Simulation summary

Li4Mg3Zn9In4S20 (P1), phosphorus atom occupying a sulfur lattice site | r2SCAN+rVV10, against HSE06's band edges | E_C − E_D: 2.29 eV | depth of the impurity acceptor level above the top of the valence band: 1.47 eV | deepest defect level measured from the nearest band edge: 1.47 eV
MgZn2S3 (Cmc21), interstitial hydrogen atom | r2SCAN, against HSE06's band edges | E_C − E_D: 1.53 eV | deepest defect level measured from the nearest band edge: 1.53 eV | acceptor ionisation energy (E_A − E_V): 2.30 eV | formation energy of interstitial H⁺ with the Fermi level at the valence band maximum: 0.13 eV
cubic perovskite strontium titanium oxide, tellurium atom occupying a titanium lattice site | r2SCAN, against HSE06's band edges | E_C − E_D: 0.03 eV | deepest defect level measured from the nearest band edge: 0.03 eV